First-principles data

r2SCAN + spin-orbit coupling predicts that tetragonal intermetallic V₅Mo₄Ni (P4/mmm) has a m_orb(Ni) for M ∥ c of 0.023 μ_B and an orbital moment per Ni atom (M ∥ a) of 0.020 μ_B.

HSE06 gives rhombohedral KSnP (potassium tin phosphide) (R3m) a theoretical energy gap of 1.45 eV.

r2SCAN gives hexagonal intermetallic Sc₅CuIn₃ (P6₃/mcm) a ΔEf of -0.44 eV per atom.

r2SCAN gives monoclinic Ti₃O₃N₂ (Cm) a K0 of 204 GPa.

r2SCAN gives the GaN (0001̄)–ScSb interface an areal energy density of the interface of 0.39 J/m^2.

r2SCAN predicts that CaMn2P2 (P-3m1) has a root-mean-square displacement of Ca along one axis at 298 K of 0.088 Å, a root-mean-square displacement of Mn along one axis at 298 K of 0.086 Å and a root-mean-square displacement of P along one axis at 298 K of 0.082 Å.

r2SCAN gives PbTiF6 (Fm-3m) (-3% uniaxial strain along [001]) a frequency of the lowest Γ-point optical mode (negative values denote imaginary frequencies) of -69.86 cm^-1, an average electronic part of the relative permittivity of 2.410, a static refractive index n(0) averaged over directions of 1.552 and an extraordinary minus ordinary refractive index of 0.001.

r2SCAN predicts that rhombohedral intermetallic VMo₇ (R3̄m) has a reflectivity (450 nm) of 58 %, a reflectivity (550 nm) of 58 %, a reflectivity (633 nm) of 60 % and a reflectivity (650 nm) of 61 %.